DFT results

compound & space group & functional & result \\
\hline
YAsS & Pnma & r²SCAN+rVV10 & conventional cell volume 247.0 Å³; number of atoms in the cell 12; volume per atom 20.58 Å³ \\
TaNbO$_{4}$ & Pmmm & DFT-r2SCAN & cell volume V 141.4 Å³; number of formula units Z 2; volume per atom 11.79 Å³ \\
Fe$_{3}$Rh$_{2}$Ge & P$\bar{3}$m1 & r²SCAN+rVV10 & unit-cell volume (6 atoms) 77.22 Å³ \\
CaRu$_{2}$Ga$_{3}$ & Cmcm & DFT-r2SCAN & unit cell volume 433.1 Å³; number of atoms in the cell 24 \\